* ZrIrP (F4̄3m): DFT (PBEsol) mean electron effective mass 0.21 m_e
* CeHo₃S₆ (P2₁/m): DFT (r2SCAN) mean electron effective mass 0.78 m_e
* Sn₃SeS₅ (P3m1): rVV10 mean electron effective mass 0.36 m_e
* delafossite CuGaO2 (R-3m), +1.5% uniaxial strain along [11-20]: DFT (PBEsol) mean electron effective mass 0.47 m_e
* LaYSi₂O₇ (C2/m), ordered C2 structure with 67% unlike-atom pairs: MGGAC mean electron effective mass 0.65 m_e
* Na₂ScBr₅ (Cmcm): r2SCAN+rVV10 mean electron effective mass 3.40 m_e
* kesterite CZTSe: HSE06+SOC mean electron effective mass 0.11 m_e
* LiSb₄F₁₃ (I4̄): DFT (r2SCAN) mean electron effective mass 2.30 m_e